At the GGA-PBE level, 2H-AlAuO₂ shows a unit-cell volume (Z = 2) of 91.98 Å³ and a volume per atom of 11.50 Å³.
At the GGA-PBEsol level, tantalum tin oxide (Ta₂SnO₆) [C2/m] shows a unit-cell volume (Z = 2) of 259.0 Å³.